Computed values

At the r²SCAN level, DyCuGe [P63mc] (remark: 4f moments left out) shows a magnetic moment of 0.00 μB/formula unit.
According to GGA-PBE, NaK2BP2 [C2/m, #12] has a total spin moment of 0.00 μB/formula unit.
According to r²SCAN, NaBH4 [F-43m, #216] has a total spin moment of 0.00 μB per formula unit.
At the r²SCAN+rVV10 level, Sc3I7Br [P3m1, #156] shows a total spin moment of 1.00 μB/formula unit.
According to r²SCAN, Ti2Ge3O10 [P1, #1] has a total magnetic moment per formula unit of 0.00 μB.
At the GGA-PBEsol level, NbZr6ScN8 [Fm-3m, #225] shows a magnetic moment of 0.00 μB per formula unit.
According to r²SCAN, Al5CoMn4 [P4/mmm, #123] (remark: other calculations of this phase find no net moment) has a total magnetic moment per formula unit of 10.50 μB.
According to r²SCAN, KCrC2O6 [R-3, #148] (remark: the magnetic order is undecided) has a total magnetic moment of 3.0 μB per formula unit.
At the GGA-PBEsol level, Cu2AgCo [P-6m2, #187] (remark: another spin order may be lower) shows a magnetic moment of 1.70 μB/formula unit.
At the GGA-PBE level, TiMnH7 [R3m] shows a net magnetic moment of 0.00 μB per formula unit.
According to r²SCAN, Mn6Ge2B [P-62m, #189] has a net magnetic moment of 18.79 μB/formula unit.
At the r²SCAN level, PtCsH2F8 [P-1, #2] shows a total magnetic moment of 0.00 μB per formula unit.
According to r²SCAN, Zr3Ge2O10 [I41/a, #88] has a total magnetic moment of 0.00 μB per formula unit.
At the r²SCAN+rVV10 level, Bi6SeO12 [R-3, #148] shows a total spin moment per formula unit of 0.00 μB.
At the r²SCAN+rVV10 level, KNaAl2Te2Se2 [C2/c] shows a magnetic moment of 0.00 μB/formula unit.
According to r²SCAN, BeZnCd2S4 [Pc, #7] has a total magnetic moment of 0.00 μB/formula unit.
According to r²SCAN, HgTe [F-43m, #216] has a total spin moment of 0.00 μB per formula unit.
According to GGA-PBEsol, ZnHgZr [P63mc, #186] has a magnetic moment of 0.00 μB per formula unit.
At the r²SCAN level, Mg2SeS [I-42d, #122] shows a net magnetic moment of 0.00 μB per formula unit.
At the r²SCAN level, TiReTe4 [P-6m2] (remark: another spin order may be lower) shows a total magnetic moment of 0.77 μB/formula unit.
At the PBEsol+SOC level, quaternary Heusler CoFeMnSi shows a net moment per formula unit of 4.00 μB.
According to r²SCAN, Ir2Ga4In12O15 [Pnn2, #34] has a magnetic moment of 0.00 μB/formula unit.
According to r²SCAN+rVV10, KSi2Se4 [C2/m, #12] has a magnetic moment per formula unit of 0.00 μB.
According to r²SCAN, La2SrS2F4 [I4/mmm, #139] has a net moment per formula unit of 0.00 μB.